At the r2SCAN+rVV10 level, ordered Ga0.75Al0.25Sb [P-43m] shows a calculated minimum vertical band gap in the presence of SOC of 0.54 eV.

At the r2SCAN+rVV10 level, C18H26F12HgN2P2S2 [P-1] shows a calculated minimum vertical band gap in the presence of SOC of 2.96 eV.